DFT results

formula  symmetry  functional  result
cubic double perovskite Sr2GaSbO6  -  RPBE  unit-cell volume 530.5 Å³; number of atoms in the cell 40
Mg3ZrAu4  P4/mmm  DFT (r2SCAN)  unit cell volume (8 atoms) 144.6 Å³
ZnSb2  P-3m1  DFT-PBEsol  cell volume 71.69 Å³; number of formula units Z 1
PrCo2Ge2  I4/mmm  DFT-PBE  unit cell volume 169.4 Å³; number of formula units Z 2
Bi3O4Cl  P4/mmm  SevenNet-0 (machine-learned potential)  volume of the unit cell 144.4 Å³; number of atoms in the cell 8
Ba4Pt2AuZn  P-6m2  DFT-PBEsol  conventional cell volume (8 atoms) 298.3 Å³; volume per atom 37.28 Å³
CaPb  Pm-3m  DFT-PBE  unit cell volume (Z = 1) 61.74 Å³
r-BN  -  GFN1-xTB (tight binding)  unit-cell volume (hexagonal axes) 55.45 Å³; number of atoms in the cell 6